Simulation summary

- RhPt4 (R-3m): r2SCAN + spin-orbit coupling magnetic anisotropy constant 5.59 MJ/m³, magnetic anisotropy energy 2.6 meV per magnetic atom
- tetragonal Au₃CoTi₈ (P4/mmm): r2SCAN + spin-orbit coupling magnetic anisotropy constant -0.19 MJ/m³, magnetic anisotropy energy -0.23 meV per magnetic atom
- tetragonal Fe₄Hf₅Zn (P4/mmm): r2SCAN + spin-orbit coupling magnetic anisotropy constant 1.81 MJ/m³, magnetic anisotropy energy 0.45 meV per magnetic atom
- cubic MnSc₂Se₄ (Fd-3m): r2SCAN + spin-orbit coupling magnetic anisotropy constant 0.031 MJ/m³, magnetic anisotropy energy 0.033 meV per magnetic atom
- rhombohedral Fe₁₇H₃Th₂ (R-3m): r2SCAN + spin-orbit coupling magnetic anisotropy constant 6.80 MJ/m³, magnetic anisotropy energy 0.68 meV per magnetic atom, magnetic anisotropy field 9.6 T, magnetic hardness parameter 1.64, bound on the energy product 630 kJ/m³, spin magnetisation 1.78 T
- tetragonal Pd₂Pt₉V (P4/mmm): r2SCAN + spin-orbit coupling magnetic anisotropy constant 1.71 MJ/m³, magnetic anisotropy energy 1.9 meV per magnetic atom
- monoclinic SbSn₂Ti₈ (C2/m): r2SCAN + spin-orbit coupling magnetic anisotropy constant 0.070 MJ/m³, magnetic anisotropy energy 0.011 meV per magnetic atom
- VRhSi (Pnma): r2SCAN + spin-orbit coupling magnetic anisotropy constant 0.52 MJ/m³, magnetic anisotropy energy 0.13 meV per magnetic atom
- tetragonal B₂Ca₂FeRu (P-4m2): r2SCAN + spin-orbit coupling magnetic anisotropy constant 0.68 MJ/m³, magnetic anisotropy energy 0.47 meV per magnetic atom, magnetic anisotropy field 8.2 T, magnetic hardness parameter 4.47, spin magnetisation 0.21 T
- rhombohedral Cr₃Li₃O₈Ti (R-3m): r2SCAN + spin-orbit coupling magnetic anisotropy constant 0.21 MJ/m³, magnetic anisotropy energy 0.063 meV per magnetic atom
- orthorhombic NbNi₅Pt₆ (Cmmm): r2SCAN + spin-orbit coupling magnetic anisotropy constant 1.65 MJ/m³, magnetic anisotropy energy 0.34 meV per magnetic atom, magnetic anisotropy field 13 T, magnetic hardness parameter 4.46, bound on the energy product 21 kJ/m³, spin magnetisation 0.32 T
- trigonal Cl₆MnRbRh (P312): r2SCAN + spin-orbit coupling magnetic anisotropy constant 0.014 MJ/m³, magnetic anisotropy energy 0.022 meV per magnetic atom, spin magnetisation 0.23 T
- Sc2CrF8 (C2/m): r2SCAN + spin-orbit coupling magnetic anisotropy constant 0.17 MJ/m³, magnetic anisotropy energy 0.15 meV per magnetic atom, magnetic anisotropy field 1.3 T, magnetic hardness parameter 1.39, bound on the energy product 22 kJ/m³, spin magnetisation 0.33 T
- orthorhombic CoMn₂ (Imma): r2SCAN + spin-orbit coupling magnetic anisotropy constant 0.30 MJ/m³, magnetic anisotropy energy 0.024 meV per magnetic atom, magnetic anisotropy field 0.49 T, magnetic hardness parameter 0.40, bound on the energy product 408 kJ/m³, spin magnetisation 1.53 T
- orthorhombic Mn₂NiPd₆ (Fmmm): r2SCAN + spin-orbit coupling magnetic anisotropy constant 0.38 MJ/m³, magnetic anisotropy energy 0.10 meV per magnetic atom
- orthorhombic Ni₂Pt₃Rh (Cmmm): r2SCAN + spin-orbit coupling magnetic anisotropy constant 4.66 MJ/m³, magnetic anisotropy energy 0.80 meV per magnetic atom, magnetic hardness parameter 4.15, bound on the energy product 68 kJ/m³, spin magnetisation 0.58 T
- tetragonal HfNi₉Zn₂ (P4/mmm): r2SCAN + spin-orbit coupling magnetic anisotropy constant 0.11 MJ/m³, magnetic anisotropy energy 0.012 meV per magnetic atom, magnetic hardness parameter 1.55, bound on the energy product 11 kJ/m³, spin magnetisation 0.24 T
- tetragonal Fe₂Y₃ (P4/mbm): r2SCAN + spin-orbit coupling magnetic anisotropy constant 0.41 MJ/m³, magnetic anisotropy energy 0.15 meV per magnetic atom, magnetic anisotropy field 3.4 T, magnetic hardness parameter 2.37, bound on the energy product 18 kJ/m³, spin magnetisation 0.30 T
- tetragonal CoMgP (P4/nmm): r2SCAN + spin-orbit coupling magnetic anisotropy constant -1.27 MJ/m³, magnetic anisotropy energy -0.33 meV per magnetic atom
- MnFePt6 (P4/mmm): r2SCAN + spin-orbit coupling magnetic anisotropy constant -0.85 MJ/m³, magnetic anisotropy energy -0.32 meV per magnetic atom, spin magnetisation 0.96 T
- LiScVCl6 (P-31c): r2SCAN + spin-orbit coupling magnetic anisotropy constant 0.011 MJ/m³, magnetic anisotropy energy 0.014 meV per magnetic atom, spin magnetisation 0.18 T
- tetragonal Mn₄Zn₅ (I4/mmm): r2SCAN + spin-orbit coupling magnetic anisotropy constant -0.27 MJ/m³, magnetic anisotropy energy -0.054 meV per magnetic atom
- Sc2CoAg (P4/mmm): r2SCAN + spin-orbit coupling magnetic anisotropy constant -0.21 MJ/m³, magnetic anisotropy energy -0.094 meV per magnetic atom
- orthorhombic C₃H₈MnN₂O₆ (Pna2₁): r2SCAN + spin-orbit coupling magnetic anisotropy constant 0.0031 MJ/m³, magnetic anisotropy energy 0.0039 meV per magnetic atom
- orthorhombic MnPd₂ (Pnma): r2SCAN + spin-orbit coupling magnetic anisotropy constant 0.37 MJ/m³, magnetic anisotropy energy 0.10 meV per magnetic atom
- monoclinic CrSi₂Zr₂ (C2/m): r2SCAN + spin-orbit coupling magnetic anisotropy constant 0.19 MJ/m³, magnetic anisotropy energy 0.10 meV per magnetic atom
- orthorhombic Mn₃Ru (Immm): r2SCAN + spin-orbit coupling magnetic anisotropy constant 0.70 MJ/m³, magnetic anisotropy energy 0.081 meV per magnetic atom
- trigonal F₆MgSrV (P-31c): r2SCAN + spin-orbit coupling magnetic anisotropy constant 0.028 MJ/m³, magnetic anisotropy energy 0.023 meV per magnetic atom, spin magnetisation 0.27 T
- monoclinic CrO₈S₂Sn (C2/m): r2SCAN + spin-orbit coupling magnetic anisotropy constant 0.45 MJ/m³, magnetic anisotropy energy 0.46 meV per magnetic atom
- tetragonal Ba₂F₆Mn (I4/mmm): r2SCAN + spin-orbit coupling magnetic anisotropy constant 0.052 MJ/m³, magnetic anisotropy energy 0.046 meV per magnetic atom
- cubic Ba₂FeO₆Ti (Fm-3m): r2SCAN + spin-orbit coupling magnetic anisotropy constant -0.011 MJ/m³, magnetic anisotropy energy -0.0087 meV per magnetic atom, spin magnetisation 0.37 T
- tetragonal Ir₆MnV (P4/mmm): r2SCAN + spin-orbit coupling magnetic anisotropy constant 0.59 MJ/m³, magnetic anisotropy energy 0.41 meV per magnetic atom, spin magnetisation 0.31 T